With PET-OMat-S+D3(BJ) (machine-learned potential), we obtain for CaAgSI (R3̄m) a lowest Γ-point phonon frequency excluding acoustic modes (imaginary reported as negative) of 33.84 cm^-1.
Calculations on the hexagonal MnSb(101̄0)/cubic CuI(110) interface with r2SCAN+rVV10 with HSE06 band edges (remark: this method failed a lab check: a barrier's change between two metals on one substrate) yield an n-type Schottky barrier of 1.64 eV and a p-type Schottky barrier of 0.920 eV.
Calculations on Mn2CoSi (I4/mmm) with DFT (r2SCAN) yield a ħω_p (intraband, unscreened) of 3.07 eV, a minimum Drude plasma frequency over polarization directions of 2.75 eV, a lowest plasmon energy ħω_pl of 20.45 eV, an absorptance averaged over the solar spectrum in the opaque limit of 50 %, a daylight transmittance of a 10 nm film of 25 % and a hyperbolic bandwidth of 0.00 eV.
With r2SCAN+rVV10, we obtain for Ca₃BiI₃ (Pm3̄m) a hull distance of 10 meV atom⁻¹, a cohesive energy (E_coh) of 3.52 eV/atom, a density of 4.57 g/cm³ and a formation enthalpy with spin-orbit coupling of -1.564 eV/atom.
Calculations on Tb on AlSb(110) with DFT (r2SCAN) yield an interface energy per unit area of -1.87 J/m^2.
With DFT (r2SCAN), we obtain for HfTi₂Fe₉ (R3̄m) a Hf-projected spin moment magnitude from a calculation with spin-orbit coupling of 0.46 Bohr magnetons, a Ti-projected spin moment magnitude from a calculation with spin-orbit coupling of 1.17 Bohr magnetons and a total spin moment (SOC included) of 17.55 μB per formula unit.
Calculations on BaBOF₃ (P2₁/c) with DFT (r2SCAN) yield an rms displacement of O along the a axis at 298 K of 0.115 Å, a r.m.s. amplitude of vibration of oxygen parallel to the b axis at 298 K of 0.102 Å, an rms vibrational amplitude of oxygen in the c direction at 298 K of 0.074 Å, an rms displacement of F along the a axis at 298 K of 0.126 Å, a r.m.s. amplitude of vibration of fluorine parallel to the b axis at 298 K of 0.123 Å and an rms vibrational amplitude of fluorine in the c direction at 298 K of 0.107 Å.
With DFT (r2SCAN), we obtain for LaZn3 (Pmmn) a La 5d PDOS at EF (states/eV/La atom) of 1.39, a La 4f PDOS at EF (states/eV/La atom) of 0.12 and a Zn 3d PDOS at EF (states/eV/Zn atom) of 0.010.
Calculations on spinel Mn ferrite (Fd3̄m) with r2SCAN+U yield a magnetization of 0.75 T. Experiment gives MnFe2O4 (Fd-3m) a saturation magnetisation of 0.503 T (jacobsite).
Calculations on Rb₂PdGe₂S₆ (Immm) with the Bethe-Salpeter equation (on r2SCAN's bands) yield an Eb^BSE (lowest singlet exciton) of 1.125 eV, an E(first non-dark singlet) − E(S1) of 764 meV and an exciton singlet–triplet splitting of 415.1 meV.
With r2SCAN+U (on a learned potential's structures, which DFT didn't relax again where its forces were small, with any size correction from that potential's own relaxations), we obtain for CeCr(BO₃)₂ (R3̄) a copper interstitial migration energy along the most favorable pathway of 0.117 eV.
With r2SCAN+rVV10, we obtain for C₁₁H₁₇N₃O₄S (P1̄) a zz component of the S electric-field-gradient tensor in its principal axis system of 21.5 ×10²¹ V/m², a (Vxx − Vyy)/Vzz at the S site of 0.47, a S quadrupolar coupling constant CQ (absolute value) of 36.1 MHz and a S NQR frequency ν_NQR (highest line) of 18.7 MHz.
With r2SCAN+U, we obtain for BaYZn₃CoO₇ (Cmc2₁) a magnetization M of 0.0 μ_B/atom.
With r2SCAN+rVV10, we obtain for NaHfCl14 (P1) a density of states effective mass for electrons of 11 m₀, a 300 K effective density of conduction-band states NC of 8.9e+20 per cm³, an energy of the next same-spin conduction band above the lowest conduction band of 2.20 eV, an energy distance to the bottom of the conduction band of opposite spin of 2.20 eV, an effective mass of holes of 18 m₀ and a mh* (DOS) of 9.8 m₀.
With r2SCAN shifted to the HSE06 gap + spin-orbit coupling, we obtain for Na₂CaPbCl₆ (R3) an energy at which direct absorption first reaches 1 per micrometre of 4.59 eV, a calculated absorption threshold measured from the band-gap energy of 0.00 eV, an energy at which direct absorption first reaches 10 per micrometre of 4.60 eV, a direct-transition absorption coefficient α(589 nm) of 0.00 per μm and an ideal solar cell efficiency for a 0.5 μm thick absorber with direct absorption only of 0.0 %.
Calculations on CdPbO₃ (R3̄) with hybrid DFT (HSE06) yield a cell length a of 5.649 Å, a c lattice constant of 15.10 Å, a density of 8.776 g/cm³, a mean nearest-neighbour (NN) spacing of 2.154 Å and a minimum interatomic distance of 2.132 Å.
Calculations on Ti₆AgIn₅ (Cmmm) with DFT (r2SCAN) yield a formation energy of -0.2 eV/atom.
Calculations on Ni₈Sn₂Ge (Immm) with DFT (r2SCAN) yield a plasma energy of 4.17 eV, an rms Fermi velocity ⟨v_F²⟩^(1/2) of 3.91 ×10⁵ m/s, a product of resistivity and mean free path of 11.8 ×10⁻¹⁶ Ω m², a minimum plasma energy ħω_p of 3.43 eV, a maximum plasma energy ħω_p of 4.91 eV and a product of resistivity and electron mean free path along the most favourable axis of 8.50 ×10⁻¹⁶ Ω m².
Calculations on SrEuAuSb (F-43m) with r2SCAN+rVV10 yield an onset of opposite-spin states below the top of the valence band of 0.50 eV and an opposite-spin conduction band edge above the CBM of 0.20 eV.
With GW (G0W0@r2SCAN), we obtain for B-tantalum(V) oxide a calculated E_gap of 4.7 eV. Measurements on Ta2O5 (phase not stated) find a band gap of 4.0 eV (approximate).
With DFT (r2SCAN), we obtain for ZnO (zinc(II) oxide) (P6₃mc) (at 300 K) a frequency at 50% cumulative lattice thermal conductivity for 100 nm grains of 104 cm^-1 and a frequency at 90% cumulative lattice thermal conductivity for 100 nm grains of 203 cm^-1.
With r2SCAN+U, we obtain for TiTaO₄ (P2₁/c) a density of 6.39 g/cm³ and a ΔE vs. competing phases of 29 meV atom⁻¹.
With DFT (r2SCAN), we obtain for Ti₄AlSi₇ (I4̄m2) an elastic constant C11 of 286 GPa, an elastic constant C12 of 119 GPa, an elastic constant C13 of 52.9 GPa, an elastic constant C33 of 226 GPa, an elastic constant C44 of 122 GPa and an elastic constant C66 of 157 GPa.
Calculations on NbSe2Br2 (P-1) with r2SCAN+rVV10 yield a hull distance of 0.0 meV atom⁻¹, a cohesive energy (E_coh) of 3.93 eV/atom and a density of 5.23 g/cm³.